DFT results

Crystal, Symmetry, Method, Remark, Result
TiAlN₂, "P4/nmm, #129", r²SCAN, -, unit cell volume (Z = 2) 71.51 Å³
CoIr₂Si₆, "Immm, #71", LDA, -, unit cell volume 254.6 Å³; number of formula units Z 2; volume per atom 14.15 Å³
Ru₃RhAl₄, "Im3̄m, #229", rVV10, -, unit cell volume (Z = 2) 219.6 Å³
Co₂Mn₃O₈, "R3m, #160", r²SCAN, -, "unit cell volume (hexagonal axes, 39 atoms) 395.9 Å³; volume per atom 10.15 Å³"
TiO₂(B), "C2/m, #12", PET-OMat-S+D3(BJ) (machine-learned potential), -, unit cell volume 288.8 Å³; number of atoms in the cell 24; volume per atom 12.03 Å³
Ru7Co, P4/mmm, r²SCAN, -, unit cell volume 105.2 Å³; number of atoms in the cell 8
TaZrSi, "I4/mmm, #139", PET-OMat-S (machine-learned potential), -, unit cell volume 213.2 Å³; number of formula units Z 4; volume per atom 17.77 Å³
Ca4AuO5, I4/m, MACE-MPA-0 (machine-learned potential), -, unit cell volume (Z = 2) 282.8 Å³
L-Mg₂NF, -, r2SCAN+rVV10, -, unit cell volume 172.8 Å³; number of atoms in the cell 16
PtCuAl, P3m1, PET-OMat-S (machine-learned potential), -, unit cell volume 43.02 Å³; number of atoms in the cell 3
ordered PtGe₀.₅Si₀.₅, "Pmn2₁, #31", PET-MAD-S 1.6 (machine-learned potential), -, unit cell volume 126.3 Å³; number of atoms in the cell 8
Cu₃Al₅, "Amm2, #38", HISS, -, unit cell volume (16 atoms) 228.5 Å³
MnFePt₂, "P4/mmm, #123", PBE, not the ground state, unit cell volume (Z = 1) 57.98 Å³
Ca2Ni2Al, C2/c, r²SCAN, -, unit cell volume (Z = 4) 389.4 Å³; volume per atom 19.47 Å³
MnBi₂Se₂Te₂, "R3̄m, #166", SevenNet-l3i5+D3(BJ) (machine-learned potential), -, "unit cell volume (hexagonal axes, Z = 3) 587.9 Å³; volume per atom 28.00 Å³"
Ba₂HCl₃, "Ibam, #72", r2SCAN+rVV10, -, unit cell volume 644.2 Å³; number of formula units Z 4
CoAu₂Sn₂, "P3m1, #156", PBEsol, -, unit cell volume (5 atoms) 94.92 Å³; volume per atom 18.98 Å³
Sc₃S₂, "R3̄m, #166", rev-vdW-DF2, -, "unit cell volume (hexagonal axes, Z = 3) 289.2 Å³"
Li3PSe2S2, Fmm2, r²SCAN, -, unit cell volume 679.4 Å³; number of formula units Z 4
HfMoN₂, "P3m1, #156", PET-OMat-S (machine-learned potential), -, unit cell volume 132.9 Å³; number of formula units Z 3
CoPt₂NiSi₂, "R3m, #160", r²SCAN, -, unit cell volume (hexagonal axes) 246.1 Å³; number of atoms in the cell 18
L12 TiAl₃, -, r²SCAN, -, unit cell volume (4 atoms) 61.82 Å³
Zn₃Bi₂, "Pn3̄m, #224", PBEsol, -, unit cell volume 269.1 Å³; number of atoms in the cell 10
InGa₂N₃, "P3m1, #156", PBEsol, -, unit cell volume (Z = 2) 152.1 Å³; volume per atom 12.68 Å³